DFT results

zinc-blende InAs in F-43m, N substituting for As, 1 in 16
functional: DFT-PBE
substitution energy: 1.5 eV

In3P2As in No. 119, sulfur substitutional on arsenic (S(As)), site fraction 1/5
functional: DFT-PBE
remark: doubtful: it includes the strain energy of another functional's geometry
substitution energy: 0.0 eV

NbPbS2 in No. 194, iodine substitutional on sulfur (I(S)), site fraction 1/16
functional: DFT (LDA)
substitution energy: 1.2 eV

TaNbC2 in P-6m2, Sb substituting for Nb, 1 in 9
functional: DFT (LDA)
substitution energy: 3.6 eV

Mo4S6SeTe in No. 6, bismuth substitutional on sulfur (Bi(S)) (site 5 of 6), site fraction 1/12
functional: PBE+D3(BJ)
substitution energy: 2.3 eV

ZrAl3 in No. 12, tungsten substitutional on zirconium (W(Zr)), site fraction 1/8
functional: DFT-r2SCAN
substitution energy: 2.2 eV

InGaSSe in No. 160, arsenic substitutional on selenium (As(Se)), site fraction 1/7
functional: PBE+D3(BJ)
substitution energy: 1.4 eV

Ga4Al3As7 in No. 8, silicon substitutional on aluminum (Si(Al)) (site 2 of 3), site fraction 1/6
functional: DFT-PBEsol
remark: doubtful: it includes the strain energy of another functional's geometry
substitution energy: 1.6 eV

WO3 in No. 113, vanadium substitutional on tungsten, site fraction 1/8
functional: WC
remark: doubtful: it includes the strain energy of another functional's geometry
substitution energy: 1.6 eV

MgIn2Se4 in No. 166, silver substitutional on magnesium (Ag(Mg)), site fraction 1/4
functional: PET-OMat-S (machine-learned potential)
remark: doubtful: it includes the strain energy of another functional's geometry
substitution energy: 2.8 eV

MgRbBO₃ in P6₃/mmc, zinc incorporated on the boron sublattice, substitution level 1/6
functional: DFT-r2SCAN
substitution energy: 5.0 eV

pyrochlore Y2Ge2O7 in No. 227, gallium substitutional on germanium (Ga(Ge)), site fraction 1/8
functional: PET-OMat-S+D3(BJ) (machine-learned potential)
substitution energy: 1.0 eV